Calculated properties

Formula  Symmetry  Functional  Result
BaCuO2(O2)  P-1  r²SCAN  shear modulus 17.6 GPa; Young's modulus 47.1 GPa; Poisson ratio 0.34; density 4.91 g/cm³; hydrostatic bulk modulus 44.8 GPa; universal anisotropy index 3.6
Sc3Co2Ag  P4/mmm  r²SCAN  shear modulus 50.3 GPa; Young's modulus 128 GPa; Poisson ratio 0.27; density 5.85 g/cm³; hydrostatic bulk modulus 93.2 GPa; universal anisotropy index 0.07
BiInSe3  R3m  r²SCAN+rVV10  shear modulus 15 GPa; Young's modulus 39 GPa
NaCuPO4  P212121  r²SCAN  shear modulus 37.6 GPa; Young's modulus 90.5 GPa; Poisson ratio 0.20; density 3.63 g/cm³; hydrostatic bulk modulus 44.7 GPa; universal anisotropy index 0.77
Y2Ir2Sn  P4/mbm  r²SCAN+rVV10  shear modulus 39 GPa; Young's modulus 106 GPa
TmCuSi  P63/mmc  r²SCAN  shear modulus 65.3 GPa; Young's modulus 163 GPa; Poisson ratio 0.24; density 8.14 g/cm³; hydrostatic bulk modulus 101 GPa; universal anisotropy index 0.69
Mg4Ti2O3N3  P-3m1  r²SCAN  shear modulus 159 GPa; Young's modulus 377 GPa
RbH2PO4·H2O  P21/c  r²SCAN  shear modulus 12.8 GPa; Young's modulus 31.8 GPa; Poisson ratio 0.24; density 2.62 g/cm³; hydrostatic bulk modulus 20.4 GPa; universal anisotropy index 0.98
Hf12Re3Ir49  I4/mmm  r²SCAN  shear modulus 195 GPa; Young's modulus 486 GPa
Zr4Rh7Si6  Im-3m  r²SCAN  shear modulus 104 GPa; Young's modulus 267 GPa; Poisson ratio 0.28; density 8.03 g/cm³; hydrostatic bulk modulus 198 GPa; universal anisotropy index 0.23
CuPdScO4  Imma  r²SCAN  shear modulus 50.7 GPa; Young's modulus 138 GPa; Poisson ratio 0.36; density 5.76 g/cm³; hydrostatic bulk modulus 161 GPa; universal anisotropy index 0.29
Mg5Fe2O8  P-3m1  r²SCAN  shear modulus 62 GPa; Young's modulus 154 GPa
Fe6CoGe  R3m  r²SCAN  shear modulus 75 GPa; Young's modulus 196 GPa
PuTcB2  Pnma  r²SCAN  shear modulus 103 GPa; Young's modulus 262 GPa; Poisson ratio 0.27; density 11.9 g/cm³; hydrostatic bulk modulus 187 GPa; universal anisotropy index 0.12
ordered RhIn0.2Ga0.8  P4/mmm  r²SCAN  shear modulus 81.2 GPa; Young's modulus 214 GPa; Poisson ratio 0.32; density 10.7 g/cm³; hydrostatic bulk modulus 198 GPa; universal anisotropy index 0.10
Sc3PtGa2AlGe2  Amm2  r²SCAN  shear modulus 60.3 GPa; Young's modulus 153 GPa; Poisson ratio 0.27; density 6.79 g/cm³; hydrostatic bulk modulus 109 GPa; universal anisotropy index 0.44
Ba5Sr12Ca  Cmmm  r²SCAN  shear modulus 6.5 GPa; Young's modulus 16.3 GPa; Poisson ratio 0.26; density 2.80 g/cm³; hydrostatic bulk modulus 11.2 GPa; universal anisotropy index 3.1
Rh4GaSi3  R3  r²SCAN  shear modulus 77.4 GPa; Young's modulus 205 GPa; Poisson ratio 0.32; density 8.89 g/cm³; hydrostatic bulk modulus 192 GPa; universal anisotropy index 0.17
LaPdGa5  P4/mmm  r²SCAN  shear modulus 42.9 GPa; Young's modulus 109 GPa; Poisson ratio 0.27; density 7.10 g/cm³; hydrostatic bulk modulus 78.3 GPa; universal anisotropy index 0.19
Ni5InP  P4/mmm  r²SCAN  shear modulus 81.3 GPa; Young's modulus 213 GPa; Poisson ratio 0.31; density 8.59 g/cm³; hydrostatic bulk modulus 189 GPa; universal anisotropy index 0.28
Ta4Co5  I4/mmm  r²SCAN  shear modulus 87.3 GPa; Young's modulus 231 GPa; Poisson ratio 0.32; density 13.6 g/cm³; hydrostatic bulk modulus 217 GPa; universal anisotropy index 0.76
NiGe2O6  P42/mnm  r²SCAN  shear modulus 134 GPa; Young's modulus 340 GPa
Ca2Fe2Co3C4  Fmmm  r²SCAN  shear modulus 111 GPa; Young's modulus 281 GPa; Poisson ratio 0.26; density 5.96 g/cm³; hydrostatic bulk modulus 194 GPa; universal anisotropy index 0.45
ZrPt6Ga  P4/mmm  r²SCAN  shear modulus 83.1 GPa; Young's modulus 223 GPa; Poisson ratio 0.34; density 17.7 g/cm³; hydrostatic bulk modulus 237 GPa; universal anisotropy index 0.33
Cr3Co3B4  Amm2  r²SCAN  shear modulus 153 GPa; Young's modulus 374 GPa; Poisson ratio 0.22; density 7.17 g/cm³; hydrostatic bulk modulus 215 GPa; universal anisotropy index 1.3
MgAl2VO6  P1  r²SCAN+U  shear modulus 118 GPa; Young's modulus 300 GPa; Poisson ratio 0.27; density 4.07 g/cm³; hydrostatic bulk modulus 215 GPa; universal anisotropy index 0.26
CuRhSe2  R-3m  r²SCAN  shear modulus 22.1 GPa; Young's modulus 61.2 GPa; Poisson ratio 0.39; density 6.38 g/cm³; hydrostatic bulk modulus 83.2 GPa; universal anisotropy index 5.6
YGa5Al  P4/mmm  r²SCAN  shear modulus 25.7 GPa; Young's modulus 68.4 GPa; Poisson ratio 0.33; density 5.69 g/cm³; hydrostatic bulk modulus 67.1 GPa; universal anisotropy index 0.66
AgBi2S3Cl  P21/m  r²SCAN  shear modulus 18.4 GPa; Young's modulus 49.2 GPa; Poisson ratio 0.34; density 6.59 g/cm³; hydrostatic bulk modulus 50.3 GPa; universal anisotropy index 0.53
Na2NiSe2  Cmc21  r²SCAN  shear modulus 17 GPa; Young's modulus 44 GPa
C28H22Ag2Cl2O8  P-1  r²SCAN+rVV10  shear modulus 5.0 GPa; Young's modulus 13.5 GPa; Poisson ratio 0.36; density 2.09 g/cm³; hydrostatic bulk modulus 15.9 GPa; universal anisotropy index 4.0
KCoMn2O6  P-31m  r²SCAN+U  shear modulus 39 GPa; Young's modulus 98 GPa